HSE06 predicts that lanthanum zirconate in Fd3̄m, no. 227 has a bulk modulus in HSE06 of 172 GPa, a shear modulus in HSE06 of 92 GPa and a Young's modulus in HSE06 of 234 GPa. As measured, it has a bulk modulus of 171 GPa (pyrochlore, 298 K, value for fully dense material, ultrasonic pulse-echo), a shear modulus of 94.2 GPa (pyrochlore, ceramic, 298 K, fully dense value, ultrasonic pulse-echo) and a Young's modulus of 238.8 GPa (pyrochlore, ceramic, 298 K, fully dense value, ultrasonic pulse-echo). r2SCAN+rVV10 gives potassium cadmium arsenide (K₄CdAs₂) in R3̄m, no. 166 a distance to the next valence band of 0.00 eV. PBEsol predicts that zirconium oxide (Zr₄O₃) in R3̄m, no. 166 has a density of 6.39 g/cm³, an energy above competing phases of 249 meV/atom and a states at Fermi level of 0.46 per eV per atom. r2SCAN predicts that strontium rhodium gallium germanide (SrRh₂GaGe) in P4/nmm, no. 129 has an absorption of a small sphere in water (400 to 700 nm) of 21 μm²/μm³ and an absorption of a small sphere in water (700 to 1350 nm) of 5.2 μm²/μm³. r2SCAN predicts that TiV2P in Cmcm has a mean Bader charge (Ti) of 1.16 e, a mean Bader charge (V) of 0.40 e and a mean Bader charge (P) of -1.96 e. r2SCAN+rVV10 shifted to the HSE06 gap gives InBr2Cl in Cm an onset of direct absorption at 1 per μm of 3.99 eV, a calculated onset above band gap of 0.09 eV, an onset of direct absorption at 10 per μm of 4.48 eV, a direct absorption at 589 nm of 0.00 per μm and an efficiency of an ideal solar cell 0.5 μm thick by direct absorption of 0.0 %. r2SCAN with HSE06 band edges predicts that Ga on Cd2SeTe(001) (remark: this method failed a lab check: a barrier's change between two contacts on one III–V crystal; this method failed a lab check: a barrier's change between two nitrides or other such compounds on Si or Ge) has a hole barrier of 1.21 eV. r2SCAN gives zircon-type PbThV₂O₈ in I4̄m2, no. 119 an electron mass (in the ab plane) of 1.6 m_e and an electron mass (along c) of 1.5 m_e. r2SCAN + SOC gives BaB₂O₃(OH)₂ in P2/c, no. 13 a valence spin splitting of 0.00 meV, a valence spin splitting coefficient α of 0.00 eV Å, a conduction spin splitting of 0.00 meV and a conduction spin splitting coefficient α of 0.00 eV Å. HSE06 predicts that Gd incorporated on the In site in amorphous In₄₀O₆₀ (at.%) (average over sites) (remark: this method failed its lab check; a learned potential made the glass) has a transition level above valence band (+1/0) of 0.68 eV and a transition level below conduction band (+1/0) of 1.44 eV. r2SCAN predicts that Ba2VN3 in Cmce (at 600 K) has a lattice thermal conductivity within one 100 nm grain (a) of 1.7 W/(m K), a lattice thermal conductivity within one 100 nm grain (b) of 0.73 W/(m K) and a lattice thermal conductivity within one 100 nm grain (c) of 1.1 W/(m K). PBEsol predicts that GaAsSSe3 in P1 has a bulk modulus of 20 GPa. r2SCAN predicts that the Cu-Zn compound Cu₃Zn₂ in C2/m, no. 12 has a shear modulus of 43.1 GPa, a Young's modulus of 117 GPa, a Poisson ratio of 0.36, a density of 8.72 g/cm³, a hydrostatic bulk modulus of 139 GPa and a universal anisotropy index of 5.1. r2SCAN predicts that ordered Mg₀.₂₅Cd₀.₇₅O in P4̄3m, no. 215 has an energy above hull of 110 meV/atom, a cohesive energy of 3.61 eV/atom and a density of 5.87 g/cm³. r2SCAN+rVV10 with HSE06 band edges predicts that Fe₂B(001) deposited on CdCN₂(011̄2) (remark: this method failed a lab check: a barrier's change between two metals on one substrate) has an electron barrier of 1.18 eV and a hole barrier of 2.42 eV. HSE06 gives the (112̄0) surface plane of scandium carbide (Sc₅C) in R3̄m, no. 166 (slab thickness = 8.1 Å) a density of states within about 0.2 eV of the Fermi level of 0.798 states/eV per atom. r2SCAN predicts that vanadium nickel boride (V₂NiB₂) in P4/mbm, no. 127 has a wavelength (dip in reflectance) of 460 nm and a reflectance (dip in reflectance) of 49 %. r2SCAN gives InNb6Te3Se5 in P-6 a shear modulus of 47.6 GPa, a Young's modulus of 119 GPa, a Poisson ratio of 0.25, a density of 7.33 g/cm³, a hydrostatic bulk modulus of 78.5 GPa and a universal anisotropy index of 0.21. PET-OMat-S (machine-learned potential) gives Heusler TiCu₂Al (under biaxial strain of -1.6% in the (001) plane) a lowest optical phonon at the zone centre (negative if imaginary) of 143.6 cm⁻¹. r2SCAN gives Ti4VFe3 in P4/mmm a states at the Fermi level per eV per atom of its element (Ti 3d) of 0.54, a states at the Fermi level per eV per atom of its element (V 3d) of 0.82 and a states at the Fermi level per eV per atom of its element (Fe 3d) of 0.21. r2SCAN predicts that monoclinic molybdenum dioxide has a phonon-limited resistivity at 300 K of 37.0 μΩ cm. When it is measured, the resistivity is 298.1 μΩ cm. r2SCAN+U predicts that K2Na2W3MoO12 in Amm2 has a volume of 12.2 Å³/atom. r2SCAN gives Ti in Ni at 750 K a free energy of segregation to grain boundaries of -0.400 eV, a segregation energy at the deepest site of -0.504 eV and a volume added per dissolved atom of 3.92 Å³. HSE06 predicts that C₂H₇N₇O in P2₁/c, no. 14 has a calculated least direct gap of 5.59 eV and a calculated band gap with spin-orbit coupling of 5.45 eV.